{"formula": "cubic Ag2O", "sg": "Pn-3m", "case": "(111) surface, 10.9 Å film", "xc": "PBEsol", "surface ionization potential (IP) [eV]": 5.0}